At the SevenNet-l3i5 (machine-learned potential) level, tetragonal magnesium zinc oxide MgZnO$_2$ (I-42d, tetragonal) shows a volume of the conventional unit cell of 412.6 Å³ and a number of formula units Z of 8.
According to optB88-vdW, hexagonal scandium zirconium tin carbide ScZrSnC (P-6m2, hexagonal) has a volume of the conventional unit cell (8 atoms) of 145.4 Å³ and a volume per atom of 18.18 Å³.